Computed values

Calculations on the Ni 2p XPS peak of lanthanum nickel iridium oxide (LaNiIrO6) [P312, trigonal] (reference: NiAl, in space group 221) with DFT (r2SCAN) yield an initial-state shift of 0.72 eV.